Simulation summary

[r²SCAN] orthorhombic Rb2Pd3Se4 [No. 70]: unit-cell volume = 1974 Å³, number of atoms in the cell = 72
[r²SCAN] orthorhombic Zr2Au3Ga [No. 25]: unit-cell volume (Z = 1) = 110.1 Å³
[PBE] scheelite-type HfSiO4 [No. 88]: unit-cell volume = 239.0 Å³, number of formula units Z = 4
[r²SCAN] tetragonal Mn2Fe2N [No. 123]: unit-cell volume (5 atoms) = 58.60 Å³